VOF2 (P1)
functional: r2SCAN+U
hull distance: 26 meV atom⁻¹
calculated density: 3.49 g/cm^3
measured: VOF2 (phase not stated): density = 3.396 g/cm³ (293 K, pycnometry)

Zr3Ni4As4 (I-42m)
functional: r2SCAN
ΔE_f: -0.8 eV per atom

MgNi2P2 (I4/mmm)
functional: r2SCAN
absorption cross section per particle volume (C_abs/V) for a small sphere immersed in water, 400 to 700 nm: 14 μm²/μm³
absorption cross section per particle volume (C_abs/V) for a small sphere immersed in water, 700 to 1350 nm: 9.7 μm²/μm³

Mg4ZrAg (P4/mmm)
functional: r2SCAN
g(E_F): 0.46 per eV per atom